Calculated properties

At the r2SCAN level, the potassium cadmium actinium fluoride KCd2AcF8 in I-4m2, No. 119 shows a distance between the nearest cadmium and fluorine atoms of 2.38 angstrom, a distance between the nearest actinium and fluorine atoms of 2.50 angstrom and a distance between the nearest potassium and fluorine atoms of 2.60 angstrom.
At the r2SCAN+U level, RaCuFeCmO5 in P4mm, No. 99 shows a distance between the nearest iron and oxygen atoms of 1.84 angstrom, a distance between the nearest copper and oxygen atoms of 1.98 angstrom, a Cm–O nearest-neighbor distance of 2.46 angstrom and a distance between the nearest radium and oxygen atoms of 2.81 angstrom.
At the r2SCAN level, Mg2ScSbO6 in R3 shows a distance between the nearest antimony and oxygen atoms of 1.97 angstrom, a distance between the nearest magnesium and oxygen atoms of 2.03 angstrom and a distance between the nearest scandium and oxygen atoms of 2.05 angstrom.
According to r2SCAN+rVV10, TlNpCl6 in P-31c has a distance between the nearest neptunium and chlorine atoms of 2.52 angstrom and a distance between the nearest thallium and chlorine atoms of 3.17 angstrom.
At the r2SCAN level, BaLa3Mg4 in Pmmm shows a distance between the nearest lanthanum and magnesium atoms of 3.39 angstrom and a distance between the nearest barium and magnesium atoms of 3.52 angstrom.
At the r2SCAN level, the La-Ni-Au compound La3Ni2Au2 in C2/m, No. 12 shows a minimum Ni–Ni interatomic distance of 2.37 angstrom, a distance between the nearest nickel and gold atoms of 2.71 angstrom and a distance between the nearest lanthanum and nickel atoms of 2.90 angstrom.
At the r2SCAN level, olivine-type Mg2SiSe4 shows a distance between the nearest silicon and selenium atoms of 2.25 angstrom and a distance between the nearest magnesium and selenium atoms of 2.69 angstrom.
According to r2SCAN+rVV10, Ba2CaPo3 in P-3m1, No. 164 has a distance between the nearest calcium and polonium atoms of 3.32 angstrom and a distance between the nearest barium and polonium atoms of 3.54 angstrom.
According to r2SCAN, the Au-Zn compound Au5Zn2 in C2/c, No. 15 has a distance between the nearest gold and zinc atoms of 2.70 angstrom.
According to r2SCAN, the Zr-Sn compound Zr2Sn in P4/nmm, No. 129 has a minimum Zr–Zr interatomic distance of 2.93 angstrom and a distance between the nearest zirconium and tin atoms of 2.95 angstrom.
According to r2SCAN+U+rVV10, CuSb2Xe2F16 in P21/c has a distance between the nearest copper and fluorine atoms of 1.87 angstrom, a distance between the nearest antimony and fluorine atoms of 1.88 angstrom and a distance between the nearest xenon and fluorine atoms of 1.94 angstrom.
At the r2SCAN level, ScZn2Al in Cmcm shows a distance between the nearest zinc and aluminum atoms of 2.71 angstrom and a distance between the nearest scandium and zinc atoms of 2.80 angstrom.
According to r2SCAN+rVV10, NaSbH2Cl8 in C2/m has a distance between the nearest hydrogen and chlorine atoms of 1.30 angstrom, a distance between the nearest antimony and chlorine atoms of 2.37 angstrom and a distance between the nearest sodium and chlorine atoms of 2.76 angstrom.
At the r2SCAN level, NaPtPuO6 in P-31c shows a distance between the nearest platinum and oxygen atoms of 2.01 angstrom, a distance between the nearest plutonium and oxygen atoms of 2.02 angstrom and a distance between the nearest sodium and oxygen atoms of 2.37 angstrom.
According to r2SCAN+rVV10, the yttrium aluminum telluride Y3AlTe6 in Cmc21, No. 36 has a distance between the nearest aluminum and tellurium atoms of 2.61 angstrom and a distance between the nearest yttrium and tellurium atoms of 3.02 angstrom.
At the r2SCAN+rVV10 level, the sodium lanthanum protactinium selenide NaLa2PaSe6 in R3, No. 146 shows a distance between the nearest protactinium and selenium atoms of 2.77 angstrom, a distance between the nearest sodium and selenium atoms of 2.90 angstrom and a distance between the nearest lanthanum and selenium atoms of 2.96 angstrom.
According to r2SCAN, the sodium barium iridium hydride NaBaIrH6 in F-43m, No. 216 has a distance between the nearest iridium and hydrogen atoms of 1.67 angstrom, a distance between the nearest barium and hydrogen atoms of 2.77 angstrom and a distance between the nearest sodium and hydrogen atoms of 2.77 angstrom.
According to r2SCAN+rVV10, NaSbI4 in C2/m, No. 12 has a distance between the nearest antimony and iodine atoms of 3.00 angstrom and a distance between the nearest sodium and iodine atoms of 3.11 angstrom.
At the r2SCAN+rVV10 level, CaGaSb in Cmcm shows a minimum Ga–Ga interatomic distance of 2.57 angstrom, a distance between the nearest gallium and antimony atoms of 2.76 angstrom and a distance between the nearest calcium and antimony atoms of 3.18 angstrom.
At the r2SCAN+rVV10 level, the rubidium thulium bismuth sulfide Rb3Tm2BiS6 in C2/m, No. 12 shows a distance between the nearest thulium and sulfur atoms of 2.72 angstrom, a distance between the nearest bismuth and sulfur atoms of 2.83 angstrom and a distance between the nearest rubidium and sulfur atoms of 3.24 angstrom.
At the r2SCAN level, the titanium cobalt silicide TiCoSi in Pnma, No. 62 shows a distance between the nearest cobalt and silicon atoms of 2.27 angstrom and a distance between the nearest titanium and silicon atoms of 2.61 angstrom.
According to r2SCAN, the Ba-Sn compound Ba2Sn3 in Cmce, No. 64 has a minimum Sn–Sn interatomic distance of 3.05 angstrom and a distance between the nearest barium and tin atoms of 3.61 angstrom.
According to r2SCAN, the copper nickel titanium sulfide Cu2NiTi3S8 in R-3m, No. 166 has a distance between the nearest copper and sulfur atoms of 2.25 angstrom, a distance between the nearest nickel and sulfur atoms of 2.41 angstrom and a distance between the nearest titanium and sulfur atoms of 2.43 angstrom.
At the r2SCAN+rVV10 level, RbTl2NpCl8 in P2/m shows a distance between the nearest neptunium and chlorine atoms of 2.59 angstrom, a distance between the nearest thallium and chlorine atoms of 2.86 angstrom and a distance between the nearest rubidium and chlorine atoms of 3.31 angstrom.